Simulation summary

Sr3FeSn2O9 (P-3m1) | r²SCAN+U | cell volume (15 atoms): 191.5 Å³ | volume per atom: 12.77 Å³
Al₂Se₃ (Cc) | r²SCAN+rVV10 | unit-cell volume (20 atoms): 496.0 Å³
Ga₂B₂As₃Sb (R3m) | r²SCAN | conventional cell volume (hexagonal axes): 463.0 Å³ | number of atoms in the cell: 24
BaAg₂ (P6/mmm) | SevenNet-0 (machine-learned potential) | unit cell volume: 92.94 Å³ | number of atoms in the cell: 3 | volume per atom: 30.98 Å³
YRu2Si2 (Fmmm) | GGA-PBEsol (remark: doubtful: it relaxed to a cell whose proportions differ from the given one's by over 8%) | unit cell volume (Z = 4): 325.1 Å³
Pb₃HfTi₂O₉ (P4mm) | HISS | unit cell volume (Z = 1): 197.3 Å³ | volume per atom: 13.15 Å³
SrPdAu₄ (P6̄m2) | vdW-DF-cx | volume of the unit cell: 124.2 Å³ | number of atoms in the cell: 6 | volume per atom: 20.70 Å³
Mn₂Co₅SiB₂ (P4/mbm) | r²SCAN | cell volume V (Z = 2): 197.0 Å³ | volume per atom: 9.850 Å³
CsCuS (Cmcm) | rev-vdW-DF2 | cell volume (Z = 4): 397.0 Å³
GeSi2O6 (C2) | PET-OMAD-S (machine-learned potential) | volume of the unit cell: 235.7 Å³ | number of atoms in the cell: 18
SrMg₂P₂O₈ (R3̄) | PBEsol+D3(BJ) | unit-cell volume (hexagonal axes, Z = 3): 419.8 Å³
Au3Cu (Cmmm) | r²SCAN+D3(BJ)-ATM+SOC | unit cell volume (8 atoms): 127.8 Å³
ST12 Si | Tersoff (force field) | unit-cell volume (12 atoms): 229.6 Å³ | volume per atom: 19.13 Å³
CaNb₃O₆ (P6̄2m) | r²SCAN | unit cell volume (10 atoms): 132.8 Å³ | volume per atom: 13.28 Å³
Li2PbSe3 (Imm2) | GGA-PBEsol | cell volume (Z = 2): 310.1 Å³
BaMnCrO₆ (P2₁/c) | r²SCAN+U | conventional cell volume (Z = 8): 1083 Å³
Be2B2O5 (Cmc21) | HSE | conventional cell volume (Z = 4): 256.7 Å³ | volume per atom: 7.130 Å³
CdSnS₂ (P4mm) | rev-vdW-DF2 | volume of the conventional unit cell: 97.78 Å³ | number of atoms in the cell: 4 | volume per atom: 24.44 Å³
wurtzite GaN | LDA | unit-cell volume: 44.69 Å³ | number of formula units Z: 2
Pt(CH5N)2(C5H6ON3)2·4H2O (P-1) | r²SCAN+rVV10 | volume of the conventional unit cell: 465.7 Å³ | number of formula units Z: 1 | volume per atom: 8.170 Å³
PbSe (F4̄3m) | N12-SX | volume of the conventional unit cell (8 atoms): 321.9 Å³ | volume per atom: 40.24 Å³
PdPt₉ (P4/m) | r²SCAN | unit-cell volume (10 atoms): 152.5 Å³
Pd₄Si₃Ge (Pm) | GGA-PBEsol | cell volume V: 118.9 Å³ | number of formula units Z: 1
Ca₄AsSeSCl (I4̄m2) | GGA-PBEsol | cell volume V (Z = 2): 389.5 Å³